Computed values

r2SCAN-L predicts that PtCu3 [Pm-3m] (+1.5% uniaxial strain along [110]) (remark: doubtful) has a Fermi velocity averaged over the Fermi surface of 5.556 10⁵ m/s.
DFT-r2SCAN gives MgBi [P6_3/mmc] a Fermi velocity averaged over the Fermi surface of 7.158 10⁵ m/s.
DFT-HSE06 gives CuAg3 [P-6m2] (remark: doubtful) a Fermi velocity averaged over the Fermi surface of 14.31 10⁵ m/s.
DFT-r2SCAN gives Sc2ZrPd [P4/mmm] ((001)-plane biaxial strain: -0.5%) a Fermi velocity averaged over the Fermi surface of 3.077 10⁵ m/s, an E_strain of 0.395 meV per atom and a mean biaxial stress (tension positive) of -0.659 GPa.